[PBEsol] Rh2LaSrN2 (P-4m2): cell volume V = 106.8 Å³, number of formula units Z = 1
[r2SCAN] NiLaSi (I4_1md): cell volume (12 atoms) = 245.2 Å³